* Fe4Ge2B (space group I4/mcm, No. 140): r2SCAN unit cell volume (Z = 4) 335.7 Å³
* Pb2CdBeSe4 (space group P3m1): PET-OMat-S (machine-learned potential) unit cell volume (Z = 1) 244.0 Å³
* Hf2N2Se (space group P-3m1, No. 164): HSE06 unit-cell volume (5 atoms) 74.80 Å³
* Sn5S2Se3 (space group R-3m, No. 166): CHGNet 0.3.0 (machine-learned potential) conventional cell volume (hexagonal axes) 799.7 Å³, number of formula units Z 3
* ordered AlP0.5As0.5 (space group Pmn21, No. 31): PBEsol conventional cell volume 173.2 Å³, number of atoms in the cell 8, volume per atom 21.65 Å³
* BaSnS3 (space group R3m, No. 160): PET-OMat-S (machine-learned potential) cell volume (hexagonal axes) 394.9 Å³, number of atoms in the cell 15, volume per atom 26.33 Å³
* Hf2Zn (space group I4/mmm): HSEsol cell volume 116.2 Å³, number of formula units Z 2, volume per atom 19.37 Å³
* 1T-niobium diselenide (space group P-3m1, No. 164): rVV10 cell volume 68.19 Å³, number of formula units Z 1
* Pd5Zn4Al (space group P4/mmm, No. 123): PET-OMAD-S (machine-learned potential) cell volume V 137.5 Å³, number of atoms in the cell 10
* Co4MnO8 (space group P21/c): HSE06 volume of the conventional unit cell 221.0 Å³, number of formula units Z 2
* LaVO3 (space group Pnma): r2SCAN volume of the unit cell (20 atoms) 240.6 Å³, volume per atom 12.03 Å³
* Cs3NiO2(O2) (space group P-1): r2SCAN+U unit cell volume (Z = 2) 361.3 Å³